TaSi2C3 (space group P3m1); MS1; cell volume 69.91 Å³; number of formula units Z 1
InAlSb2 (space group R3m); PET-MAD-S 1.6+D3(BJ) (machine-learned potential); cell volume (hexagonal axes) 379.4 Å³; number of formula units Z 3
UNi2Ge2 (space group I4/mmm); PBEsol; cell volume (10 atoms) 153.9 Å³
Sr3Cr2O8 (space group R-3m); MACE-MPA-0 (machine-learned potential); cell volume (hexagonal axes, Z = 3) 565.4 Å³
wurtz-stannite Ag2CdSiS4; r²SCANh; cell volume 355.8 Å³; number of formula units Z 2; volume per atom 22.24 Å³
MoMnFeAl (space group F-43m); r2SCAN; cell volume 214.6 Å³; number of formula units Z 4
RuBiFe2O6 (space group R3); MACE-MPA-0 (machine-learned potential); cell volume (hexagonal axes) 370.6 Å³; number of atoms in the cell 30; volume per atom 12.35 Å³
LuCu6Se8 (space group Fm-3m); PET-OMat-S (machine-learned potential); cell volume 1595 Å³; number of atoms in the cell 60